DFT results

ZnAl2SeS3 (No. 1)
functional: r²SCAN
remark: signs depend on the cell's orientation
piezoelectric stress coefficient e31: 0.00 C/m2
piezoelectric stress coefficient e32: -0.02 C/m2
piezoelectric stress coefficient e33: 0.00 C/m2
piezoelectric stress coefficient e34: 0.01 C/m2
piezoelectric stress coefficient e35: 0.02 C/m2
piezoelectric stress coefficient e36: -0.14 C/m2

SmMg2H7 (No. 92)
functional: r²SCAN
remark: signs depend on the cell's orientation
piezoelectric stress coefficient e14: -0.03 C/m2

Li8N2Se (No. 109)
functional: r²SCAN
remark: signs depend on the cell's orientation
piezoelectric stress coefficient e15: 0.61 C/m2
piezoelectric stress coefficient e31: 0.27 C/m2
piezoelectric stress coefficient e33: -0.13 C/m2

HgCdTe2 (Cm)
functional: r²SCAN+rVV10 and r²SCAN
remark: signs depend on the cell's orientation
piezoelectric stress coefficient e31: 0.07 C/m2
piezoelectric stress coefficient e32: -0.08 C/m2
piezoelectric stress coefficient e33: -0.08 C/m2
piezoelectric stress coefficient e35: 0.00 C/m2

Cu3NbTe2Se2 (Cmm2)
functional: r²SCAN+rVV10 and r²SCAN
remark: signs depend on the cell's orientation
piezoelectric stress coefficient e15: 0.10 C/m2
piezoelectric stress coefficient e24: -0.13 C/m2
piezoelectric stress coefficient e31: 0.01 C/m2
piezoelectric stress coefficient e32: -0.17 C/m2
piezoelectric stress coefficient e33: -0.02 C/m2

CrAsS (No. 198)
functional: r²SCAN and HSE06
remark: signs depend on the cell's orientation
piezoelectric stress coefficient e14: -0.12 C/m2

Ca4Sb2Te (No. 122)
functional: r²SCAN+rVV10 and r²SCAN
remark: signs depend on the cell's orientation
piezoelectric stress coefficient e14: 0.19 C/m2
piezoelectric stress coefficient e36: 0.24 C/m2

ZnTiAs2O6 (Cm)
functional: r²SCAN
remark: signs depend on the cell's orientation
piezoelectric stress coefficient e11: -0.42 C/m2
piezoelectric stress coefficient e12: 0.91 C/m2
piezoelectric stress coefficient e13: -0.02 C/m2
piezoelectric stress coefficient e15: -0.61 C/m2
piezoelectric stress coefficient e24: -0.79 C/m2
piezoelectric stress coefficient e26: 0.71 C/m2

Y2Ag2SeS3 (No. 8)
functional: r²SCAN
remark: signs depend on the cell's orientation
piezoelectric stress coefficient e31: 0.34 C/m2
piezoelectric stress coefficient e32: -0.28 C/m2
piezoelectric stress coefficient e33: 0.04 C/m2
piezoelectric stress coefficient e35: -0.01 C/m2

AgMg2InS4 (No. 121)
functional: r²SCAN
remark: signs depend on the cell's orientation
piezoelectric stress coefficient e14: -0.27 C/m2
piezoelectric stress coefficient e36: -0.30 C/m2

ordered InAs0.5P0.5 (No. 122)
functional: r²SCAN+rVV10 and r²SCAN
remark: signs depend on the cell's orientation
piezoelectric stress coefficient e14: 0.02 C/m2
piezoelectric stress coefficient e36: 0.02 C/m2

Ti3TeO8 (P1)
functional: r²SCAN
remark: signs depend on the cell's orientation
piezoelectric stress coefficient e21: 0.14 C/m2
piezoelectric stress coefficient e22: 0.14 C/m2
piezoelectric stress coefficient e23: 0.08 C/m2
piezoelectric stress coefficient e24: -0.04 C/m2
piezoelectric stress coefficient e25: 0.11 C/m2
piezoelectric stress coefficient e26: 0.00 C/m2